Simulation summary

According to r2SCAN+rVV10, monoclinic BeGaF₅ (C2/c, no. 15) has a lowest optical phonon frequency at Γ of 36 1/cm and a max. Gamma-point phonon frequency (incl. LO/TO splitting) of 930 1/cm. At the r2SCAN+U level, Ba3Co2O6 (I4/mmm) shows a cell volume per atom of 15.6 Å³/atom. According to r2SCAN, LiCaAlF6 (P-31c) has a high-frequency dielectric constant of 2.00. According to r2SCAN solubilities by mass action, with pair-diffusion equations, 30 nm of Ga-doped Ge (4×10²⁰ cm⁻³) on P-doped Ge (1×10¹⁶ cm⁻³) annealed at 850 °C for 0.003 s has an activated dopant concentration at the surface of 39.9 10¹⁹ cm⁻³. According to RPBE, monoclinic Hf₄ZrSc₃Si₄Ge₄ (Cm, no. 8) (remark: doubtful: it includes the strain energy of another functional's geometry) has a formation energy per atom of -0.71 eV/atom. At the r2SCAN+U level, cubic K₃CoF₆ (Fm3̄m, no. 225) shows a cell volume per atom of 15.7 Å³/atom. According to r2SCAN+rVV10, monoclinic ordered Ba₀.₇₅Sr₀.₂₅B₂O₄ (P2/c, no. 13) has a cell volume per atom of 13.3 Å³/atom. According to r2SCAN, an isolated sheet of InBr₃ has an electron effective mass m* of 0.70 m0.